Simulation summary

r2SCAN+rVV10 predicts that Y3AlTe6 (No. 36) has a m_e* of 0.54 m₀. DFT (PBEsol) predicts that MgZnC (No. 123) (superlattice period 2 + 2) has a m_e* of 0.32 m₀. r2SCAN+rVV10 predicts that CsPuCl4 (No. 14) has a m_e* of 9.30 m₀. WC gives tantalum(V) nitride (No. 63) (+1% (100) biaxial strain) a m_e* of 0.39 m₀. vdW-DF-C09 predicts that K2CdTiO4 (No. 82) (+1.12% shear deformation between [001] and [110]) (remark: doubtful: the differences between the cells may be largely numerical noise or rounding) has a m_e* of 0.68 m₀. DFT (PBEsol) gives Pb4GeS3Se2 (No. 107) (remark: doubtful: the gap is so narrow that the bands may be inverted) a m_e* of 0.48 m₀. r2SCAN+U predicts that ZnNiGeO4 (No. 91) has a m_e* of 0.30 m₀. HSE06 with spin-orbit coupling where it matters, over all directions predicts that orthorhombic germanium monosulfide (carriers: electrons) has a m_e* of 0.16 m₀. revTPSS gives Mg4HfGeO8 (No. 216) a m_e* of 0.33 m₀. DFT (r2SCAN) gives TlPdF4 (No. 15) a m_e* of 2.50 m₀. r2SCAN+rVV10 gives NaPuSnBr6 (P-31c) a m_e* of 20.00 m₀. DFT (r2SCAN) gives NaGdOSe (No. 119) a m_e* of 0.79 m₀.